Simulation summary

PET-MAD-S 1.6 (machine-learned potential) predicts that Al<sub>2</sub>In<sub>3</sub>N<sub>2</sub>P<sub>3</sub> (space group R3m) has a shear modulus (Hill average) of 44.70 GPa, a Young's modulus (Hill average) of 115.4 GPa, an elastic constant C11 of 160.1 GPa, an elastic constant C12 of 59.21 GPa, an elastic constant C13 of 49.54 GPa and an elastic constant C33 of 190.8 GPa.
LAK gives Al4Se4BrClI2 (space group P1) (remark: doubtful: it includes the strain energy of another functional's geometry) an energy of formation of -1.11 eV per atom.
r2SCAN+U gives SnNpF<sub>6</sub> (space group Fm-3m) an energy of formation of -3.28 eV per atom.
r2SCAN gives Al<sub>6</sub>AgCo (space group P-6m2) a density of 4.381 g/cm³, a mean distance to the nearest neighbour of 2.469 Å, a lattice constant a of 4.276 Å, a lattice constant c of 7.868 Å and a mean distance from the Ag site to its 11 nearest neighbours of 2.736 Å.